First-principles data

## 2H-SiC [P63mc]
Vashishta (force field) results
lowest zone-center optical phonon frequency (negative if imaginary): 262.9 1/cm

## MgZnO2 [P4/mmm, No. 123], +1.5% shear strain between [001] and [100]
PBE results
calculated energy gap: 1.66 eV
expt.: Mg0.5Zn0.5O (alloy): band gap = 4.5 eV (film, metastable solid solution)

## orthorhombic potassium rhodanide
r2SCAN results
ΔEf: -0.53 eV atom⁻¹
expt.: formation enthalpy = -200.2 kJ/mol (298 K)

## WSSe [P-3m1, No. 164], ultrathin sheet, 3 layers
PET-OMAD-S+D3(BJ) (machine-learned potential) results
cleavage energy Ecl: 0.95 J/m²

## Pb2OSe [Pnma]
r2SCAN results
net magnetic moment μ: 0.00 μ_B/atom

## perovskite potassium magnesium fluoride
HSE06@PBE results
calculated minimum direct band gap: 9.832 eV

## Ba2IrAu (100) [Fm-3m, No. 225], another cut
PBE results
surface energy γ: 1.08 J/m²

## CsCdSb [P4/nmm, No. 129]
r²SCAN+rVV10 results
theoretical density: 5.67 g cm⁻³
signed distance to the hull of all other phases (positive above): -83 meV per atom
E_coh per atom: 2.17 eV atom⁻¹
electronic density of states at the Fermi level N(EF): 0.09 per eV per atom

## Na6Sb7S13 [R-3, No. 148]
r²SCAN+rVV10 results
theoretical density: 3.91 g cm⁻³
E_coh per atom: 3.26 eV atom⁻¹
electronic density of states at the Fermi level N(EF): 0.122 per eV per atom

## Rb2HfSe3 [C2/m, No. 12]
r²SCAN+rVV10 results
theoretical density: 4.45 g cm⁻³
signed distance to the hull of all other phases (positive above): 80 meV per atom
E_coh per atom: 4.23 eV atom⁻¹

## B2 LiMg [Pm-3m, No. 221]
r2SCAN results
theoretical density: 1.28 g cm⁻³
signed distance to the hull of all other phases (positive above): -3 meV per atom
E_coh per atom: 1.70 eV atom⁻¹
electronic density of states at the Fermi level N(EF): 0.39 per eV per atom

## Al3PAs2 [P3m1, No. 156], -2% biaxial strain in the (10-10) plane
PBEsol results
lowest zone-center optical phonon frequency (negative if imaginary): 60.18 1/cm
Tr(κL)/3 at 300 K: 44.92 W m-1 K-1
in-plane (⊥ c) lattice thermal conductivity at 300 K: 49.60 W m-1 K-1
κph ∥ c at 300 K: 35.58 W m-1 K-1
average κL at 300 K (isotopically pure): 44.92 W m-1 K-1

## CsFeNbSe4 [I-4], double counting: following, kelvin: 600
PBEsol+DMFT at 600 K results
proportion of states on the magnetic ions at that gap's poorer edge: 33 %

## ZnWO4 [P2/c]
r2SCAN results
shear modulus: 55.4 GPa
elastic modulus (E): 149 GPa

## rutile-type zinc fluoride
r²SCAN+rVV10 results
net magnetic moment μ: 0.00 μ_B/atom

## hexagonal WC [P-6m2]
rVV10 results
c-axis resistivity scaling figure of merit (ρ0λ): 30.23 10⁻¹⁶ Ω m²

## BaSrCd4P4 [C2/m, No. 12]
PBEsol results
remark: doubtful
total (electronic + ionic) dielectric constant: 21.3

## Fe3Zn [P4/mmm, No. 123]
r2SCAN results
theoretical density: 7.99 g cm⁻³
E_coh per atom: 3.85 eV atom⁻¹
electronic density of states at the Fermi level N(EF): 0.682 per eV per atom

## yttrium hydroxide [P6_3/m, No. 176]
PBE results
ΔEf: -1.94 eV atom⁻¹
expt.: formation enthalpy = -2.092 eV/atom (298 K)

## hexabromodisilane [R-3, No. 148]
optB86b-vdW results
theoretical density: 3.36 g cm⁻³

## B3 zinc oxide
PBEsol results
Hill shear modulus: 38.82 GPa
Young's modulus (Voigt–Reuss–Hill average): 106.9 GPa
elastic stiffness constant C11: 169.1 GPa
elastic stiffness constant C12: 132.3 GPa
elastic stiffness constant C44: 63.59 GPa
maximum phonon frequency at Γ (simulation cell): 529.0 1/cm
expt.: ZnO (P63mc): shear modulus = 47 GPa, Young's modulus = 123.5 GPa (ceramic, pore-free)

## beryllium silicon nitride [Pmc2_1, No. 26]
PBE results
theoretical density: 3.20 g cm⁻³
signed distance to the hull of all other phases (positive above): 3 meV per atom
E_coh per atom: 5.90 eV atom⁻¹
expt.: BeSiN2 (wurtzite, P63mc): density = 3.24 g/cm³ (calculated from lattice parameters, X-ray)

## β-brass (CuZn) [Pm-3m], +1% biaxial strain in the (111) plane
PBEsol results
ρλ perpendicular to the c-axis: 7.065 10⁻¹⁶ Ω m²
c-axis resistivity scaling figure of merit (ρ0λ): 7.032 10⁻¹⁶ Ω m²
energy difference ΔE with respect to the unstrained lattice: 1.930 meV per atom
average in-plane stress (tensile positive): 2.659 GPa

## Ag2Al5 [R-3m, No. 166]
EAM (force field) results
lowest zone-center optical phonon frequency (negative if imaginary): 44.24 1/cm